DFT results

- intermetallic Y₃Fe₆Co₂Ni (space group R3̄m): DFT-r2SCAN rigidity modulus 56.1 GPa, tensile modulus 144 GPa, negative ratio of transverse to axial strain 0.29, ρ 6.94 g cm⁻³, B 112 GPa, universal anisotropy index A^U 0.15
- strontium aluminum arsenide (Sr₃Al₂As₄) (space group C2/c), electrons: r2SCAN + SOC Seebeck coefficient at 900 K and a carrier concentration of 1e+18 cm⁻³ -698 uV/K, Seebeck coefficient at 900 K and a carrier concentration of 1e+19 cm⁻³ -501 uV/K, Seebeck coefficient at 900 K and a carrier concentration of 1e+20 cm⁻³ -308 uV/K, Seebeck coefficient at 900 K and a carrier concentration of 1e+21 cm⁻³ -136 uV/K
- intermetallic HfTiFe (space group Imma): r2SCAN + SOC Fe orbital moment for magnetization along the b axis 0.042 μB
- intermetallic Y₄Ir₃Au (space group P4/mmm): WC DOS within ~0.4 eV of EF 0.487 states/eV per atom
- Sr₃Ni₆Si₂P₄ (space group Immm): DFT-r2SCAN ρλ along the worst axis 25.0 ×10⁻¹⁶ Ω m²
- CrB-type NbB, holes: HSE06 + SOC Seebeck coefficient at 600 K and a carrier concentration of 1e+18 cm⁻³ -21 uV/K, Seebeck coefficient at 600 K and a carrier concentration of 1e+19 cm⁻³ -21 uV/K, Seebeck coefficient at 600 K and a carrier concentration of 1e+20 cm⁻³ -21 uV/K, Seebeck coefficient at 600 K and a carrier concentration of 1e+21 cm⁻³ -23 uV/K
- Fe-Co-Zr metallic glass (28 at.% Co and 10 at.% Zr, balance Fe): DFT-r2SCAN (remark: a learned potential made the glass; some cells are partly ordered) mass density 7.84 g cm⁻³
- intermetallic Nb₂Pd₉Al (space group P4/mmm): DFT-r2SCAN unscreened plasma frequency 2.85 eV, √⟨v_F²⟩ 2.53 ×10⁵ m/s, figure of merit ρ0λ 18.5 ×10⁻¹⁶ Ω m², minimum unscreened plasma frequency 2.37 eV, highest plasma frequency ωp in any direction 3.06 eV, best-axis ρλ 15.8 ×10⁻¹⁶ Ω m²
- yttrium scandium telluride (YScTe₂) (space group P3̄m1): DFT-HSE06 theoretical bandgap energy 0.00 eV
- cesium arsenide (Cs₃As) (space group P6₃cm): HSEsol theoretical minimum direct band gap 0.56 eV
- φ-AgIn2 (space group I4/mcm), Y substituting for In, 1 in 16: DFT-r2SCAN DOS within ~0.4 eV of EF 0.369 states/eV per atom
- ScTi₂B₄C (space group R3̄m): DFT-r2SCAN rigidity modulus 228 GPa, tensile modulus 515 GPa